Simulation summary

Task: estimate the r2SCAN+rVV10 result for SmSbTe (P4/nmm).
Answer: permittivity at 633 nm (ε1) 3.7 and permittivity at 633 nm (ε2) 6.2

Task: estimate the r2SCAN+U result for BaCo₃P₄O₁₄ (P2₁/c).
Answer: Neel temperature 10 K, mean field temperature 15 K, Curie Weiss temperature -3.0 K, magnon bandwidth 3.8 meV, fastest magnon speed 0.94 km/s and slowest magnon speed 0.55 km/s

Q: What does r2SCAN+rVV10, harmonic give for Mg₂S₂Cl₃ (P-1)?
A: The lowest optical phonon at Γ (negative if imaginary) by r2SCAN is 64 cm⁻¹, the highest phonon at Γ without the LO shift by r2SCAN is 502 cm⁻¹, the lowest phonon among the waves that double the cell (negative if imaginary) by r2SCAN is 12 cm⁻¹, the most imaginary phonon (negative, or 0 if there is none) by r2SCAN is 0 cm⁻¹, the top of the phonon spectrum by r2SCAN is 503 cm⁻¹ and the mean phonon frequency by r2SCAN is 214 cm⁻¹.

Task: estimate the DFT (PBEsol) result for HfTi2SiO8 (Imm2) (on the lattice of HfTi2GeO8).
Answer: computed band gap 1.61 eV

Q: What does r2SCAN meta-GGA give for Ti2Mo2Ni (I4/mmm)?
A: The reflectance (450 nm) is 59 %, the reflectance (550 nm) is 59 %, the reflectance (633 nm) is 62 % and the reflectance (650 nm) is 62 %.

Task: estimate the r2SCAN+D3(BJ) result for Sn₃S₂Se₄ (P3m1).
Answer: formation energy -0.48 eV per atom

Q: What does r2SCAN meta-GGA give for HfCuYS₄ (Imma)?
A: The formation energy is -1.71 eV per atom.

Task: estimate the r2SCAN+rVV10 result for Rh₂Mn₂S₅ (P-4m2).
Answer: magnetic moment 0.00 μB per atom

Q: What does HSE06 + spin-orbit coupling give for the InₓGa₁₋ₓAs (x = 0.5)–InₓAl₁₋ₓAs (x = 0.875) heterointerface, coherently strained to (110)-oriented InP?
A: The electron barrier from the first layer into the second is 0.064 eV, the hole barrier from the first layer into the second is -0.082 eV, the computed first layer's gap is 0.644 eV and the computed second layer's gap is 0.625 eV.

Task: estimate the r2SCAN meta-GGA result for PdZrSi(210) surface (Pnma) (outermost layer Si, subsurface Zr).
Answer: work function 4.27 eV

Task: estimate the r2SCAN meta-GGA result for Mg3Rh2Ga9 (Immm).
Answer: resistivity times mean free path along worst axis 28.4 ×10⁻¹⁶ Ω m²

Q: What does HSE06 hybrid DFT give for Y5SeP4 (R-3m)?
A: The volume is 22.9 Å³ per atom.

Q: What does HSE06 hybrid DFT give for HgHF₃ (P2₁/c)?
A: The computed least direct gap is 3.60 eV, the computed band gap with spin-orbit coupling is 3.35 eV and the computed least direct gap with spin-orbit coupling is 3.38 eV.

Q: What does r2SCAN meta-GGA give for Rh₇Ba₃P₂ (R-3m)?
A: The resistivity times mean free path along worst axis is 21.7 ×10⁻¹⁶ Ω m².

Q: What does r2SCAN meta-GGA give for Dy3Ni6Ga2 (Im-3m)?
A: The formation energy is -0.56 eV per atom.

Task: estimate the LAK result for CuCa₂Si (Amm2) (using the Ca₂IrSi cell parameters).
Answer: computed band gap 0.00 eV

Q: What does r2SCAN+rVV10 give for TaSe₂S (Cmcm)?
A: The states at Fermi level with spin-orbit coupling is 0.37 per eV per atom.

Q: What does r2SCAN meta-GGA give for Ni₂Mn₃ (P4/mmm) (600 K)?
A: The median free path (heat carriers) is 7.0 nm, the median speed (heat carriers) is 2.6 km/s and the median lifetime (heat carriers) is 2.9 ps.

Q: What does HSE06 hybrid DFT give for MoLi₄O₅ (P-1)?
A: The computed band gap is 4.17 eV.

Task: estimate the r2SCAN meta-GGA result for Mn4Co8GeSi3 (R-3m).
Answer: formation energy -0.43 eV per atom

Q: What does r2SCAN meta-GGA give for MoSi₂N₄ (R3m)?
A: The electronic permittivity by r2SCAN is 6.97.

Task: estimate the SCAN result for MgBa₅Te₅S (Cm).
Answer: computed band gap 1.91 eV

Task: estimate the r2SCAN+rVV10+SOC result for MoB (I4₁/amd) (uniaxial strain ∥ [001]: +3%).
Answer: density of states within about 0.2 eV of the Fermi level 0.331 states/eV per atom

Q: What does r2SCAN meta-GGA give for LaSc2Zn3 (P4/mmm)?
A: The quadrupole coupling size (Sc) is 3.84 MHz and the highest NQR line (Sc) is 0.822 MHz.

Task: estimate the r2SCAN+U result for Zn3Al4Cr2O12 (C2/m).
Answer: energy above hull 2 meV/atom and density 4.88 g/cm³

Task: estimate the r2SCAN+rVV10 result for ReK₂Br₂Cl₄ (C2/m).
Answer: electron density of states mass 3.5 m_e, effective density of conduction states at 300 K 1.6e+20 per cm³, distance to the next conduction band of its spin 0.04 eV, hole mass 2.2 m_e, hole density of states mass 3.3 m_e and effective density of valence states at 300 K 1.5e+20 per cm³

Task: estimate the r2SCAN meta-GGA result for RbP2IO8 (C2/m).
Answer: electron density of states mass 5.6 m_e, effective density of conduction states at 300 K 3.4e+20 per cm³, distance to the next conduction band 0.40 eV, hole mass 2.9 m_e, hole density of states mass 6.4 m_e and effective density of valence states at 300 K 4.1e+20 per cm³

Task: estimate the PET-OMat-S (machine-learned potential) result for hcp Mg ((0001) biaxial strain, ε = +1%) (remark: without LO-TO splitting).
Answer: highest zone-center phonon 246 cm⁻¹
Experimentally, unstrained Mg (hcp, P63/mmc) has a highest zone-centre phonon of 7.23 THz, or 241 cm⁻¹ (290 K, Γ3+ mode, from force-constant fit to measured phonon data).

Q: What does r2SCAN meta-GGA give for LaNi2B2 (C2/c)?
A: The bulk modulus is 153 GPa.

Q: What does r2SCAN+rVV10 shifted to the HSE06 gap give for BaCaHgSb2 (Cmc21)?
A: The refractive index at long wavelengths is 3.55, the electronic permittivity is 12.6, the refractive index at 589 nm is 4.64, the birefringence at long wavelengths is 0.090, the birefringence at 589 nm is 0.106 and the onset of direct absorption at 1 per μm is 0.86 eV.

Task: estimate the DFT (PBEsol) result for GeSi5 (P3m1) (at 1 GPa).
Answer: volume 20.2 Å³ per atom

Task: estimate the r2SCAN+U+rVV10 result for MnCs₂Br₄(100) surface (Pnma) (outermost layer Cs, subsurface 2 Br, Br, Mn and Cs).
Answer: surface energy 0.28 J/m²